DFT results

At the DFT-r2SCAN level, Ge5C (Imm2) shows a unit cell volume of 224.3 Å³ and a number of formula units Z of 2. According to DFT-r2SCAN, LaNiO3 (Pm-3m) has a unit cell volume (5 atoms) of 55.12 Å³ and a volume per atom of 11.02 Å³. At the DFT-r2SCAN level, YTaO4 (P21) shows a unit cell volume (12 atoms) of 142.3 Å³ and a volume per atom of 11.85 Å³. According to DFT-PBEsol, Ga2Zn2La (Fmmm) has a unit cell volume (Z = 4) of 379.7 Å³ and a volume per atom of 18.99 Å³. According to MACE-MPA-0 (machine-learned potential), Pb5NiHf (P4/mmm) has a unit cell volume (7 atoms) of 182.5 Å³. At the DFT-r2SCAN level, Y2Pt3Ge (P63/mmc) shows a unit cell volume of 221.4 Å³ and a number of formula units Z of 2. At the DFT-r2SCAN level, Nb3Te4S2 (C2/m) shows a unit cell volume of 467.6 Å³ and a number of formula units Z of 2. According to DFT-r2SCAN, ReBa2CsO6 (R-3) has a unit cell volume (hexagonal axes) of 553.5 Å³, a number of atoms in the cell of 30 and a volume per atom of 18.45 Å³. According to revM06, cubic AlLaO3 has a unit cell volume of 54.30 Å³ and a number of formula units Z of 1. At the DFT-r2SCAN level, In2HgTe4 (C2) shows a unit cell volume (Z = 2) of 507.9 Å³. At the r2SCAN-L level, Nb2Ta (Fd-3m) shows a unit cell volume (Z = 8) of 446.7 Å³ and a volume per atom of 18.61 Å³. According to r2SCAN+rVV10, In2Co (Fddd) has a unit cell volume (48 atoms) of 852.9 Å³. At the DFT-PBE level, CoCd3S4 (Amm2) shows a unit cell volume of 383.8 Å³, a number of atoms in the cell of 16 and a volume per atom of 23.99 Å³. At the MACE-MPA-0 (machine-learned potential) level, ordered Ge0.5Si0.5O2 (Cmmm) shows a unit cell volume of 106.4 Å³ and a number of atoms in the cell of 12. According to PET-MAD-S 1.6 (machine-learned potential), TaSi3C2Ge2 (Cmm2) has a unit cell volume of 250.6 Å³ and a number of atoms in the cell of 16. According to DFT-r2SCAN, CaNiSi (P21/c) has a unit cell volume of 222.5 Å³ and a number of atoms in the cell of 12. At the DFT-PBEsol level, SnAg2SeTe2 (Cmc2_1) shows a unit cell volume of 731.8 Å³ and a number of formula units Z of 4. According to DFT-PBEsol, wurtzite AlAs (P63mc) has a unit cell volume (Z = 2) of 91.58 Å³. According to SevenNet-l3i5 (machine-learned potential), HfZrBa2O6 (P4/mmm) has a unit cell volume of 151.3 Å³, a number of formula units Z of 1 and a volume per atom of 15.13 Å³. According to DFT-r2SCAN, CaSc5Ag6 (Immm) has a unit cell volume of 494.4 Å³ and a number of formula units Z of 2. At the DFT-PBE level, Ti5Te4 (I4/m) shows a unit cell volume (Z = 2) of 388.0 Å³. At the DFT-r2SCAN level, PbF2 (Pmn21) shows a unit cell volume (Z = 2) of 95.52 Å³ and a volume per atom of 15.92 Å³. According to DFT-r2SCAN, Hf4C3Se (Cmmm) has a unit cell volume of 226.4 Å³ and a number of atoms in the cell of 16. According to PET-OMAD-S (machine-learned potential), geikielite (TiMgO3) has a unit cell volume (hexagonal axes) of 305.8 Å³ and a number of formula units Z of 6. According to DFT-r2SCAN, ThAsSe (P2_1/c) has a unit cell volume (Z = 4) of 295.1 Å³ and a volume per atom of 24.59 Å³. At the DFT-r2SCAN level, RhBaGeH (P4/nmm) shows a unit cell volume of 166.4 Å³ and a number of atoms in the cell of 8. According to r2SCAN+rVV10, C6H28As4N2O20Zn4 (P-1) has a unit cell volume of 558.7 Å³, a number of atoms in the cell of 64 and a volume per atom of 8.730 Å³. At the revTPSS level, SbFeO3 (R3m) shows a unit cell volume (hexagonal axes, Z = 3) of 194.2 Å³. At the DFT-r2SCAN level, potassium beta-alumina (Al11KO17) shows a unit cell volume (58 atoms) of 616.5 Å³. At the DFT-r2SCAN level, Bi2P3N7 (P-42_1m) shows a unit cell volume of 291.8 Å³ and a number of formula units Z of 2. According to DFT-r2SCAN, GaCuBaP2 (Cccm) has a unit cell volume of 826.4 Å³ and a number of formula units Z of 8. According to DFT-PBEsol, CsHS (I4/m) has a unit cell volume of 584.1 Å³ and a number of formula units Z of 8.